Calculated properties

[r²SCAN] Ca2O8P2Sr (space group No. 166): unit cell volume (hexagonal axes, Z = 3) = 459.8 Å³